{"compound": "trigonal ReMoTiS6", "space_group": "P3m1", "method": "LDA", "remark": "doubtful: it includes the strain energy of another functional's geometry", "ΔHf [eV/atom]": -0.95}
{"compound": "tetragonal Ga3Ir", "space_group": "P42/mnm", "system": "mobile holes (h⁺)", "method": "HSE06 + spin-orbit coupling", "absolute Seebeck coefficient S(T = 900 K) at doping level N = 1e+18 cm⁻³ [μV K⁻¹]": 3, "absolute Seebeck coefficient S(T = 900 K) at doping level N = 1e+19 cm⁻³ [μV K⁻¹]": 10, "absolute Seebeck coefficient S(T = 900 K) at doping level N = 1e+20 cm⁻³ [μV K⁻¹]": 74, "absolute Seebeck coefficient S(T = 900 K) at doping level N = 1e+21 cm⁻³ [μV K⁻¹]": 129}
{"compound": "rhombohedral Zn4MgSc2Y", "space_group": "R-3m", "method": "r²SCAN", "mean ε2 over 800–2500 nm (interband only, no Drude term)": 28}
{"compound": "HfW", "space_group": "Fd-3m", "method": "HISS", "mean atomic volume [Å³ per atom]": 18.2}
{"compound": "B20 RuGe", "space_group": "P213", "system": "+1% uniaxial deformation along [110]", "method": "GGA-PBEsol", "lowest zone-centre optic mode frequency (negative when imaginary) [cm-1]": 116.0}
{"compound": "tetragonal BaSi2P2", "space_group": "P42mc", "method": "HSE", "theoretical lowest direct bandgap [eV]": 1.36, "theoretical electronic band gap Eg with SOC included [eV]": 1.34}
{"compound": "triclinic SnCuF6", "space_group": "P-1", "method": "r²SCAN", "stiffness coefficient c11 [GPa]": 59.3, "stiffness coefficient c12 [GPa]": -3.7, "stiffness coefficient c13 [GPa]": 29.1, "stiffness coefficient c22 [GPa]": 43.2, "stiffness coefficient c23 [GPa]": 25.0, "stiffness coefficient c33 [GPa]": 87.5}
{"compound": "orthorhombic Cu4Sc2YGe4", "space_group": "Immm", "method": "r²SCAN", "reflectivity at 450 nm [%]": 50, "reflectivity at 550 nm [%]": 50, "reflectivity at 633 nm [%]": 50, "reflectivity at 650 nm [%]": 50}
{"compound": "orthorhombic Mg4Te3S", "space_group": "Pmn21", "system": "conduction electrons", "method": "HSE06 + spin-orbit coupling", "absolute Seebeck coefficient S(T = 300 K) at doping level N = 1e+18 cm⁻³ [μV K⁻¹]": -294, "absolute Seebeck coefficient S(T = 300 K) at doping level N = 1e+19 cm⁻³ [μV K⁻¹]": -120, "absolute Seebeck coefficient S(T = 300 K) at doping level N = 1e+20 cm⁻³ [μV K⁻¹]": -30}
{"compound": "barićite (Mg3(PO4)2·8H2O)", "method": "r²SCAN", "r²SCAN bandgap excluding SOC [eV]": 5.90}
{"compound": "rhombohedral Mg2GaGe", "space_group": "R3m", "method": "GGA-PBEsol", "direction-averaged ρλ [10⁻¹⁶ Ω m²]": 12.45, "in-plane ρλ product [10⁻¹⁶ Ω m²]": 16.84, "ρλ product along [001] [10⁻¹⁶ Ω m²]": 8.190, "Poisson's ratio (Hill)": 0.402, "polycrystalline P-wave velocity [km/s]": 3.985, "polycrystalline transverse sound velocity [km/s]": 1.611}
{"compound": "rhombohedral HfCe3Rb4Se8", "space_group": "R-3m", "method": "r²SCAN+rVV10", "NN Hf–Se separation [Å]": 2.75, "NN Ce–Se separation [Å]": 2.97, "NN Rb–Se separation [Å]": 3.37}